Ba₃Zn₂Ga₄ [No. 187] by r2SCAN+rVV10 → density ρ 5.38 g/cm³, E_compound − E_competing phases 28 meV/atom, crystal binding energy relative to isolated atoms 2.91 eV per atom, electronic DOS g(EF) 0.45 per eV per atom
Li2P2Se6 [C2/m] by r2SCAN+rVV10 → density ρ 3.70 g/cm³, E_compound − E_competing phases 78 meV/atom, crystal binding energy relative to isolated atoms 3.11 eV per atom
Fe₆₅Nb₆B₂₄P₅ glass (at.%) by r2SCAN (remark: a learned potential made the glass) → density ρ 7.232 g/cm³, mean number of nearest neighbours 11.9, average bond length 2.461 Å, energy of formation ΔEf -0.0727 eV per atom
amorphous In56Sn37Ge7 oxide by r2SCAN+rVV10 (remark: a learned potential made the glass) → density ρ 6.65 g/cm³
In2Al2PAs3 [Cm] by r2SCAN → density ρ 4.498 g/cm³, mean nearest-neighbour distance 2.488 Å, a 15.35 Å, cell length b 4.113 Å, lattice constant c 7.121 Å, angle β between the conventional lattice vectors a and c 117.6 deg
ScZr3C3Br2 [P2/m] by PBEsol → density ρ 5.69 g/cm³, E_compound − E_competing phases -4 meV/atom, electronic DOS g(EF) 0.11 per eV per atom
CdSb₂Se₂S₂ [No. 166] by r2SCAN+D4 → density ρ 5.57 g/cm³, E_compound − E_competing phases 34 meV/atom
CaIn₂PbIBr₅ [No. 1] by r2SCAN → density ρ 4.370 g/cm³, mean nearest-neighbour distance 2.995 Å, a 7.873 Å, cell length b 8.084 Å, lattice constant c 8.164 Å, mean Br–neighbor distance (4 nearest neighbors) 3.159 Å
Sc2NbSbO8 [Cmmm] by r2SCAN → density ρ 5.023 g/cm³, mean nearest-neighbour distance 1.996 Å, a 6.623 Å, cell length b 6.848 Å, lattice constant c 6.305 Å, Nb-site bond length averaged over the 6 nearest neighbours 2.004 Å
Pa2HfO7 [R-3m] by r2SCAN → density ρ 9.82 g/cm³, E_compound − E_competing phases 61 meV/atom, crystal binding energy relative to isolated atoms 7.66 eV per atom
Rb2Mg2Si2O7 [P-31m] by r2SCAN → density ρ 4.16 g/cm³, E_compound − E_competing phases 73 meV/atom, crystal binding energy relative to isolated atoms 5.37 eV per atom
Cs3Ca2Cl7 [I4/mmm] by r2SCAN+rVV10 → density ρ 3.04 g/cm³, E_compound − E_competing phases 2 meV/atom, crystal binding energy relative to isolated atoms 3.96 eV per atom
Mn₂Co₅Sn [No. 123] by r2SCAN → density ρ 8.69 g/cm³, E_compound − E_competing phases 14 meV/atom, crystal binding energy relative to isolated atoms 4.28 eV per atom, electronic DOS g(EF) 0.21 per eV per atom
amorphous Fe74Zr17C9 by r2SCAN (remark: a learned potential made the glass) → density ρ 7.264 g/cm³, energy of formation ΔEf 0.072 eV per atom
amorphous (La₂O₃)₀.₄₉₃(SiO₂)₀.₂₈₄(ZrO₂)₀.₂₂₄ by r2SCAN+rVV10 (remark: a learned potential made the glass) → density ρ 5.55 g/cm³
BaSrCu₃O₅ [No. 12], C2/m ordered phase, 80% dissimilar pairs by r2SCAN → density ρ 5.821 g/cm³, mean nearest-neighbour distance 2.060 Å, a 7.889 Å, cell length b 7.356 Å, lattice constant c 9.943 Å, angle β between the conventional lattice vectors a and c 101.5 deg
Mn₈O₁₃F₃ [No. 6] by r2SCAN+U → density ρ 4.86 g/cm³
CaCoCrVSe₆ [No. 1] by r2SCAN → density ρ 5.24 g/cm³, E_compound − E_competing phases 87 meV/atom, crystal binding energy relative to isolated atoms 3.96 eV per atom, electronic DOS g(EF) 0.30 per eV per atom
BaNd₂BeO₅ [No. 140] by r2SCAN → density ρ 7.07 g/cm³, E_compound − E_competing phases 31 meV/atom
Ca₁₀Si₃O₁₂(SO₄)₃F₂ [No. 174] by r2SCAN → density ρ 3.14 g/cm³, E_compound − E_competing phases 11 meV/atom, crystal binding energy relative to isolated atoms 5.69 eV per atom [measured: Ca10Si3O12(SO4)3F2 (fluorellestadite, P63/m): density = 3.106 g/cm³ (calculated from X-ray cell)]
Hg₂Ru₂O₇ [No. 227] by r2SCAN → density ρ 8.89 g/cm³, E_compound − E_competing phases -59 meV/atom, crystal binding energy relative to isolated atoms 3.90 eV per atom
OsB2 [P63/mmc] by HSE06+D3 → density ρ 13.45 g/cm³ [measured: OsB2 (orthorhombic, Pmmn): density = 12.83 g/cm³ (theoretical density)]
RbZr₄N₅ [No. 166] by r2SCAN+rVV10 → density ρ 6.36 g/cm³, E_compound − E_competing phases 3 meV/atom, crystal binding energy relative to isolated atoms 6.62 eV per atom, electronic DOS g(EF) 0.17 per eV per atom
Ca₂InS₃ [No. 164] by r2SCAN+rVV10 → density ρ 3.53 g/cm³, E_compound − E_competing phases 152 meV/atom, crystal binding energy relative to isolated atoms 4.46 eV per atom, electronic DOS g(EF) 0.34 per eV per atom
amorphous (Al₂O₃)₀.₅₃₇(SiO₂)₀.₃₇₄(Ta₂O₅)₀.₀₈₉ by a learned potential → density ρ 3.388 g/cm³, atom density 77.457 atoms/nm³, mean coordination number (CN) of cations 4.421
LaTiNbO6 [P3] by r2SCAN → density ρ 5.12 g/cm³, E_compound − E_competing phases 21 meV/atom, crystal binding energy relative to isolated atoms 6.94 eV per atom
Y₂PaRh₂ [No. 15] by r2SCAN → density ρ 8.52 g/cm³, E_compound − E_competing phases 15 meV/atom, crystal binding energy relative to isolated atoms 5.85 eV per atom, electronic DOS g(EF) 0.81 per eV per atom
HfSn₃ [No. 51] by r2SCAN → density ρ 8.09 g/cm³, E_compound − E_competing phases 152 meV/atom, crystal binding energy relative to isolated atoms 4.08 eV per atom, electronic DOS g(EF) 0.49 per eV per atom
AgAlSTe [I212121] by HSE06 → density ρ 4.732 g/cm³, mean nearest-neighbour distance 2.458 Å, a 5.937 Å, cell length b 6.288 Å, mean Al–neighbor distance (4 nearest neighbors) 2.438 Å
amorphous (In₂O₃)₀.₃₇(SnO₂)₀.₄₂₅(ZrO₂)₀.₂₀₅ by r2SCAN+rVV10 (remark: a learned potential made the glass) → density ρ 6.537 g/cm³, modulus of elasticity in tension 112 GPa, cation coordination number (mean) 5.85, average bond length 2.126 Å, energy of formation ΔEf -2.08 eV per atom
TaSiAs [No. 151] by r2SCAN → density ρ 10.14 g/cm³, mean nearest-neighbour distance 2.640 Å, a 4.893 Å, lattice constant c 6.731 Å, As-site bond length averaged over the 10 nearest neighbours 2.756 Å
WNb [No. 67] by r2SCAN → density ρ 13.65 g/cm³, mean nearest-neighbour distance 2.749 Å, a 3.212 Å, cell length b 4.574 Å, lattice constant c 9.168 Å, Nb-site bond length averaged over the 8 nearest neighbours 2.822 Å